According to r²SCAN, Al3Rh2Y (No. 191) has a unit cell volume (6 atoms) of 101.8 Å³. According to PET-OMat-S (machine-learned potential), Al3Ga4NAs6 (No. 160) has a unit cell volume (hexagonal axes) of 922.7 Å³ and a number of formula units Z of 3. At the PBEsol level, wurtzite CdO (P63mc) shows a unit cell volume (Z = 2) of 64.34 Å³. At the GFN1-xTB (tight binding) level, In2AsP (No. 129) shows a unit cell volume of 157.8 Å³ and a number of atoms in the cell of 8.